Calculations on Sc2As (P4/nmm, tetragonal) with DFT-r2SCAN yield a log-log slope of magnetic moment versus volume of 1.51 and a modulus of hydrostatic compression of 88.6 GPa.
Calculations on BaCoGa3 (Pm-3m) with DFT-r2SCAN yield a log-log slope of magnetic moment versus volume of 6.91 and a modulus of hydrostatic compression of 68.6 GPa.
Calculations on La3MnCo8 (R3m) with DFT-r2SCAN yield a log-log slope of magnetic moment versus volume of 0.85 and a modulus of hydrostatic compression of 89.0 GPa.
With DFT-r2SCAN, we obtain for Sr2CuCoN2 (Pmmm, orthorhombic) a log-log slope of magnetic moment versus volume of 0.70 and a modulus of hydrostatic compression of 92.1 GPa.
Calculations on TiVP2 (P-3m1) with DFT-r2SCAN yield a log-log slope of magnetic moment versus volume of 1.97 and a modulus of hydrostatic compression of 121 GPa.
Calculations on MoMn2Ni9 (P4/mmm, tetragonal) with DFT-r2SCAN yield a log-log slope of magnetic moment versus volume of 0.58 and a modulus of hydrostatic compression of 205 GPa.
With DFT-r2SCAN, we obtain for NaCu3V4O12 (Im-3) a log-log slope of magnetic moment versus volume of 2.01 and a modulus of hydrostatic compression of 238 GPa.
Calculations on TiW (P4/nmm) with DFT-r2SCAN yield a log-log slope of magnetic moment versus volume of 0.51.
Calculations on MnAuSe4 (P2/m, monoclinic) with DFT-r2SCAN yield a log-log slope of magnetic moment versus volume of 0.24 and a modulus of hydrostatic compression of 32.6 GPa.
With DFT-r2SCAN, we obtain for Sr3AgO4 (P4/mmm, tetragonal) a log-log slope of magnetic moment versus volume of 0.29 and a modulus of hydrostatic compression of 94.3 GPa.
Calculations on WCo3 (Pmmn) with DFT-r2SCAN yield a log-log slope of magnetic moment versus volume of 2.99 and a modulus of hydrostatic compression of 235 GPa.
Calculations on V5Ru4Pt (P4/mmm, tetragonal) with DFT-r2SCAN yield a log-log slope of magnetic moment versus volume of 3.92 and a modulus of hydrostatic compression of 222 GPa.
With DFT-r2SCAN, we obtain for V2Cr13 (P-1, triclinic) a log-log slope of magnetic moment versus volume of 1.73.
With DFT-r2SCAN, we obtain for Fe4NiPt5 (P4/mmm) a log-log slope of magnetic moment versus volume of 0.46 and a modulus of hydrostatic compression of 220 GPa.
With DFT-r2SCAN, we obtain for Sc2MnGe2 (C2/m, monoclinic) a log-log slope of magnetic moment versus volume of 0.78 and a modulus of hydrostatic compression of 93.7 GPa.
Calculations on Ca2FeNbO6 (P2_1/c, monoclinic) with r2SCAN+U yield a log-log slope of magnetic moment versus volume of 0.05 and a modulus of hydrostatic compression of 175 GPa.
With DFT-r2SCAN, we obtain for Hf6MnIn2 (P-62m) a log-log slope of magnetic moment versus volume of 3.48 and a modulus of hydrostatic compression of 105 GPa.
Calculations on Zr2PtCu (Amm2, orthorhombic) with DFT-r2SCAN yield a log-log slope of magnetic moment versus volume of 1.59 and a modulus of hydrostatic compression of 150 GPa.
Calculations on NbNi12Al3 (P4/mmm) with DFT-r2SCAN yield a log-log slope of magnetic moment versus volume of 1.19 and a modulus of hydrostatic compression of 209 GPa.
Calculations on TiVGe (P4/nmm) with DFT-r2SCAN yield a log-log slope of magnetic moment versus volume of 13.4 and a modulus of hydrostatic compression of 147 GPa.
With DFT-r2SCAN, we obtain for Ag2FeSn3Se8 (R-3m, rhombohedral) a log-log slope of magnetic moment versus volume of 0.29 and a modulus of hydrostatic compression of 58.7 GPa.
With DFT-r2SCAN, we obtain for Sc2MnRh5B2 (P4/mbm, tetragonal) a log-log slope of magnetic moment versus volume of 0.42 and a modulus of hydrostatic compression of 198 GPa.
With DFT-r2SCAN, we obtain for Hf4CoPt (I422) a log-log slope of magnetic moment versus volume of 3.23.
With DFT-r2SCAN, we obtain for beta-LaNi5H7 a log-log slope of magnetic moment versus volume of 1.57 and a modulus of hydrostatic compression of 133 GPa.
With r2SCAN+rVV10, we obtain for MnTiTe3 (R-3, rhombohedral) a log-log slope of magnetic moment versus volume of 0.25 and a modulus of hydrostatic compression of 49.3 GPa.
With DFT-r2SCAN, we obtain for Ba5SrCa5 (P-6m2, hexagonal) a log-log slope of magnetic moment versus volume of -0.04 and a modulus of hydrostatic compression of 10.9 GPa.
With DFT-r2SCAN, we obtain for Mn3Ni12Si (P4/mmm, tetragonal) a log-log slope of magnetic moment versus volume of 0.65 and a modulus of hydrostatic compression of 197 GPa.
Calculations on Mn2CoGa (Imm2, orthorhombic) with DFT-r2SCAN yield a log-log slope of magnetic moment versus volume of 0.69 and a modulus of hydrostatic compression of 115 GPa.
Calculations on MoCoIr2 (Amm2, orthorhombic) with DFT-r2SCAN yield a log-log slope of magnetic moment versus volume of 1.87 and a modulus of hydrostatic compression of 306 GPa.
With r2SCAN+rVV10, we obtain for Ba2RhIn (Cm) a log-log slope of magnetic moment versus volume of -10.2 and a modulus of hydrostatic compression of 9.5 GPa.
With DFT-r2SCAN, we obtain for CoRh2PtAl4 (R-3m, rhombohedral) a log-log slope of magnetic moment versus volume of 1.15 and a modulus of hydrostatic compression of 196 GPa.
Calculations on Ti2CoIr2CuGa2 (P-4m2, tetragonal) with DFT-r2SCAN yield a log-log slope of magnetic moment versus volume of 1.01 and a modulus of hydrostatic compression of 202 GPa.